Computed values

At the r²SCAN level, Ta₄NbW₅ [P4/mmm, #123] shows an orbital-resolved DOS at EF for Ta 5d (eV⁻¹ per Ta atom) of 0.50, an orbital-resolved DOS at EF for Nb 4d (eV⁻¹ per Nb atom) of 0.50 and an orbital-resolved DOS at EF for W 5d (eV⁻¹ per W atom) of 0.76. At the r2SCAN+rVV10 with HSE06 band edges level, the MoSe₂/SnS₂ vdW heterojunction (remark: this method failed a lab check: barrier for holes) shows a valence band offset of SnS₂ with respect to MoSe₂ of -1.73 eV. According to r²SCAN, CoNi [Pmma] has a size of the Ni NMR quadrupolar coupling CQ of 1.92 MHz and a highest-frequency Ni NQR line of 0.983 MHz. According to r2SCAN+U, hollandite-type KCr₄O₈ has a ρλ product along the least favorable axis of 127 ×10⁻¹⁶ Ω m² and a transport spin polarization Pt of 100 %. According to r²SCAN, AgAuF₆ [P312, #149] (at 300 K) has an upper cut-off frequency enclosing 50% of the integrated spectral thermal conductivity κ(ω) of 37 cm^-1 and an upper cut-off frequency enclosing 90% of the integrated spectral thermal conductivity κ(ω) of 140 cm^-1. According to PET-OMat-S (machine-learned potential), dicobalt carbide (Co₂C) [Pnnm, #58] (-0.75% biaxial strain in the (001) plane) has a lowest ω_opt(Γ) (< 0 if imaginary) of 131.1 cm^-1. At the r²SCAN level, LaMgNi [Pmma, #51] shows a shortest Ni–Ni bond length of 2.60 angstrom, a Mg–Ni nearest-neighbor distance of 2.63 angstrom and a La–Ni nearest-neighbor distance of 2.94 angstrom. According to r2SCAN+rVV10 with HSE06 band edges, substitutional Sn on the As site (Sn_As) in Ba₃Si₂As₄ [C2/c, #15] (site 8f at 0.25 0.2 0.29) (remark: further charges may be stable) has an ε(+3/+1) − Ev of 0.14 eV, an Ec − ε(+3/+1) of 1.19 eV, an ε(+1/0) − Ev of 0.44 eV, an Ec − ε(+1/0) of 0.88 eV, an ε(0/−1) − Ev of 1.00 eV and an Ec − ε(0/−1) of 0.32 eV. At the GGA-PBEsol level, LaRhP [P6̄m2, #187] shows a volume per atom of 20.1 Å³/atom. At the r2SCAN + SOC level, Fe₃Pt₃Cu₂ [Immm, #71] shows a MAE per unit volume of 8.30 MJ/m³, a magnetic anisotropy energy (MAE) of 1.8 meV per magnetic atom, an anisotropy field Ba of 18 T, a hardness parameter κ of 2.86, a theoretical maximum energy product of 253 kJ/m³ and a spin contribution to the magnetization of 1.13 T. According to r²SCAN, Ba5Ga5As [P-6m2] has a 450 nm reflectance of 48 %, a 550 nm reflectance of 47 %, a 633 nm reflectance of 53 % and a 650 nm reflectance of 54 %. According to band alignment in G0W0 (on r2SCAN's bands), a Ba₄La(BO₃)₃Te(010) slab [C222₁, #20] (remark: about 0.4 eV less on a face of like energy; a learned potential puts a cut that couldn't be used 0.15 J/m² lower; the crystal distorts in a learned potential) has a G0W0 ionization potential of the most stable surface of 6.28 eV and a surface electron affinity χ at the G_0W_0 level of 1.01 eV. According to r²SCAN, ZnGaON [Pmc21] has a volumetric mass density of 5.86 g cm⁻³, a decomposition energy (negative if stable) of 76 meV per atom and a cohesive energy of the solid of 4.06 eV per atom. At the r²SCAN level, aluminum diboride (AlB₂) [P6/mmm, #191] (+1% uniaxial strain along [11-20]) shows a volume per atom of 8.5 Å³/atom. At the r²SCAN level, YbWN₃ [C2/c, #15] shows an electron density-of-states effective mass of 11 m_e, a Nc at 300 K of 9.1e+20 cm⁻³, an energy offset of the next same-spin conduction band of 0.00 eV, a hole eff. mass of 2.2 m_e, a density of states effective mass of holes of 2.7 m_e and an effective DOS Nv (T = 300 K) of 1.1e+20 cm⁻³. At the r²SCAN level, La₃Mg₃PtAu₂ [P6̄2m, #189] shows a size of the Mg NMR quadrupolar coupling CQ of 3.90 MHz and a highest-frequency Mg NQR line of 1.14 MHz. At the r²SCAN level, La₂Ni₃IrSb₄ [P4̄m2, #115] shows an ε2^inter(3 eV) of 11 and an ε2^inter(5 eV) of 7.8. At the r²SCAN level, Sc2US4 [Cmcm] shows a μ_U of 2.56 μ_B. At the vdW-DF-cx level, Rh2Si [Pnma] shows an enthalpy of formation of -0.73 eV per atom. At the PBEsol-1/2 level, Cd₂ZnSe₃ [Imm2, #44] shows an Eg^dir − Eg (PBEsol-1/2) of 0.00 eV. At the r²SCAN level, Ru2B3 [P63/mmc] shows an αa (300 K) of 5.3 10⁻⁶/K, an axial thermal expansivity (1/b)(db/dT) at 300 K of 5.3 10⁻⁶/K and a linear thermal expansion coefficient along the c axis at 300 K of 4.1 10⁻⁶/K. According to r2SCAN + SOC, SrV₂F₆ [P3̄1m, #162] has a m_orb(V) for M ∥ c of -0.026 μ_B and a V orbital moment for magnetization along [1 1̄ 0] of -0.025 μ_B. At the r2SCAN+rVV10 level, Ag₂PbCl₆ [C2/c, #15] shows an orbital-resolved DOS at EF for Ag 4d (eV⁻¹ per Ag atom) of 0.19, an orbital-resolved DOS at EF for Pb 6s (eV⁻¹ per Pb atom) of 0.008, an orbital-resolved DOS at EF for Pb 6p (eV⁻¹ per Pb atom) of 0.008 and an orbital-resolved DOS at EF for Cl 3p (eV⁻¹ per Cl atom) of 0.13. At the phonons alone in r2SCAN, at 300 K level, YNiRh₂Si₂ [Imma, #74] shows a r2SCAN electron mean free path at 300 K, including any spin-orbit correction of 12.5 nm and a phonon contribution to the electrical resistivity at 300 K of 21.13 μΩ·cm. At the vdW-DF2 level, a 2D sheet of Li₂PdBr₆ [P3̄1m, #162] (3 layers) shows a cleavage energy Ecl of 0.21 J/m². At the HSE06+D3 level, W₄(N₂H)(N₃)₂₃ [P1, #1] shows an enthalpy of formation of 0.66 eV per atom. According to r2SCAN+rVV10, R-3m KNdS2(0001) on P21/m V2O5(001) has a work of separation per unit area of 0.60 J/m², a closest atomic contact across the interface of 2.59 angstrom and an interface dipole of -4.92 eV. According to rVV10, TeAsI [P2₁/m, #11] has a volume per atom of 33.8 Å³/atom. According to r²SCAN, BaZn2Ga2 [I4/mmm] has a volume-normalized absorption cross section of a small nanosphere in water (400–700 nm) of 18 μm²/μm³ and a volume-normalized absorption cross section of a small nanosphere in water (700–1350 nm) of 4.6 μm²/μm³. At the PET-MAD-S 1.6 (machine-learned potential) level, Na₂MgSbH [P4/mmm, #123] shows a lowest ω_opt(Γ) (< 0 if imaginary) of -359.9 cm^-1. At the r2SCAN+U shifted to the HSE06 gap level, CdCr₂PaO₈ [I4̄m2, #119] shows a calculated absorption onset relative to the band gap of 0.64 eV, a direct-transition absorption onset at α = 10 × 10⁴ cm⁻¹ of 2.66 eV, a direct contribution to the absorption coefficient at 589 nm of 0.11 per μm and an ideal PCE at 0.5 μm absorber thickness (direct transitions only) of 9.8 %. At the r2SCAN + SOC level, InSiTe₃ [P3̄1m, #162] (remark: The undoped crystal's own electrons and holes change the coefficient by 10 μV/K or more up to 10¹⁸ per cm³ at 600 K and up to 10¹⁹ at 900 K, and the second set's often at heavier doping and lower temperature too. Those values, of which some even have their sign reversed, hang on the gap, and on giving electrons and holes the same relaxation time. r2SCAN usually makes a gap too narrow. HSE06 gives these bands a gap of 0.81 eV) shows a ratio of electrical conductivity to relaxation time at 300 K without doping of 3.8e-05 ×10¹⁸ per Ω m s, a ratio of electrical conductivity to relaxation time at 600 K without doping of 0.027 ×10¹⁸ per Ω m s and a ratio of electrical conductivity to relaxation time at 900 K without doping of 0.34 ×10¹⁸ per Ω m s.